Simulation summary

compound & symmetry & system & theory & remark & result \\
\hline
FePdTi2 & P4/mmm & - & MACE-MPA-0 (machine-learned potential) & without LO-TO splitting & highest Γ-point phonon frequency 252 cm-1 \\
Sr$_{3}$As$_{4}$ & Fdd2 & phosphorus incorporated on the arsenic sublattice, Wyckoff position 16b at (0.09, 0.5, 0.0), most favourable chemical potential limit for the defect & r2SCAN+rVV10 with HSE06 band edges & - & charge-state +2 formation energy (E$_{F}$ at the VB maximum) 0.46 eV; charge-state 0 formation energy (E$_{F}$ at the VB maximum) 0.06 eV \\
VHgAsO$_{6}$ & P312 & - & HSE06 & - & calculated bandgap energy 2.2 eV \\
Ga2Al2Sb2O9 & Pbam & at 300 K & r2SCAN & - & median v$_{g}$ of heat-carrying phonons 3.2 km s⁻¹ \\
BiAgP$_{2}$Se$_{6}$ & R$\bar{3}$ & - & r2SCAN+rVV10 and r2SCAN & - & ν of the strongest IR band 426 cm-1; IR intensity of the most intense mode 1196 km/mol; ΣI_IR 2543 km/mol; ω$_{LO}$,max 454 cm-1 \\
AuGaS2 & Pc & - & r2SCAN shifted to the HSE06 gap & - & principal refractive index at 589 nm (axis close to the bc-plane normal) 2.80; RI at 589 nm (along b) 2.85; n at 589 nm along the indicatrix axis 3° from the crystallographic c axis 2.96 \\
SnCaBa & P$\bar{6}$2m & - & r2SCAN & - & solar absorptance of an opaque sample 55 %; luminous transmittance T$_{lum}$ for a 10 nm thin film 30 %; width of the energy range where the principal components of Re ε differ in sign 0.00 eV; average interband ε₂ between 800 and 2500 nm 7.9 \\
Cs$_{4}$SiS$_{4}$ & P4$_{2}$/nmc & - & r2SCAN+rVV10 & - & closest Si–S contact distance 2.14 Å; closest Cs–S contact distance 3.46 Å \\
Ti3SnO8 & Immm & - & GW (G₀W₀@r2SCAN) & - & calculated direct gap E$_{g}$^dir 3.46 eV; QP renormalization factor Z$_{VBM}$ 0.73; renormalisation factor Z at the conduction-band minimum 0.75; calculated band gap including spin-orbit coupling 3.46 eV; calculated E$_{g}$^dir (with SOC) 3.46 eV \\
Au$_{2}$CuHf & Pmmn & - & r2SCAN & - & EFG tensor eigenvalue V$_{zz}$ for Cu 1.43 ×10²¹ V/m²; copper electric field gradient (EFG) asymmetry parameter 0.85 \\
AlB$_{2}$N$_{3}$ & P6$_{3}$mc & - & r2SCAN & without LO-TO splitting & highest Γ-point phonon frequency 1257 cm-1 \\
Pm-3m NdZn(100) on C2/m Sb2AsS2(20-1) & - & - & r2SCAN+rVV10 & this method failed a lab check: work of separation & work of separation W$_{sep}$ 2.68 J m⁻² \\
CrRb$_{2}$O$_{4}$ & Pnma & - & r2SCAN & - & average Bader charge of Rb 0.89 e; average Bader charge of Cr 2.15 e; average Bader charge of O -0.98 e \\
Ag2FeGeS4 & I-4 & - & r2SCAN & - & elastic constant C$_{16}$ -0.7 GPa \\
BiUSb & P4/nmm & - & r2SCAN+rVV10 & - & ⟨V$_{Bader}$⟩(U) 23.5 Å3; ⟨V$_{Bader}$⟩(Bi) 29.4 Å3; ⟨V$_{Bader}$⟩(Sb) 34.6 Å3 \\
Ca5PdAg4 & P4/mmm & - & LDA & without LO-TO splitting & highest Γ-point phonon frequency 233 cm-1 \\
Cu$_{2}$BaP$_{2}$S$_{6}$ & P$\bar{1}$ & - & r2SCAN & - & energy above the convex hull 77 meV/atom; cohesive energy of the solid 3.87 eV/atom; mass per unit volume 3.35 g/cm^3 \\
V5Mn4Co & P4/mmm & - & r2SCAN & - & elastic constant C$_{11}$ 205 GPa; elastic constant C$_{12}$ 56.4 GPa; elastic constant C$_{13}$ 47.6 GPa; elastic constant C$_{33}$ 254 GPa; elastic constant C$_{44}$ 83.8 GPa; elastic constant C$_{66}$ 96.7 GPa \\
ZnHgS$_{2}$ & P$\bar{4}$m2 & hydrogen at an interstitial site & r2SCAN with HSE06 band edges & - & (+1/0) defect level above the top of the valence band 1.53 eV; (+1/0) defect level below the bottom of the conduction band 0.01 eV \\
InZn$_{3}$Pt$_{4}$La$_{2}$ & P$\bar{4}$m2 & - & r2SCAN & - & Re ε$_{r}$ at 633 nm wavelength -6.0; imaginary dielectric function ε$_{2}$(633 nm) 13 \\
TlCdIrH$_{6}$ & P312 & - & r2SCAN & - & energy above the convex hull 0.0 meV/atom; cohesive energy of the solid 2.76 eV/atom; mass per unit volume 7.28 g/cm^3; formation energy per atom including spin-orbit coupling -0.043 eV/atom \\
cubic InP(110) deposited on cubic RbH(100), lattice match 3 & - & - & r2SCAN+rVV10 with HSE06 band edges & - & band offset VBM(film) − VBM(substrate) 1.39 eV; band offset CBM(film) − CBM(substrate) -1.13 eV \\
Zn$_{15}$Mn$_{2}$Sc$_{2}$ & R$\bar{3}$m & - & r2SCAN & - & formation energy from the elements -0.2 eV/atom \\
ZnCl$_{6}$ & P$\bar{1}$ & - & r2SCAN+rVV10 shifted to the HSE06 gap & - & calculated E$_{onset}$ − E$_{g}$ 0.34 eV; energy at which direct absorption first reaches 10 per micrometre 3.95 eV; coefficient of direct absorption for 589 nm light 0.00 per μm; ideal solar cell efficiency η (thickness L = 0.5 μm, direct absorption) 0.3 % \\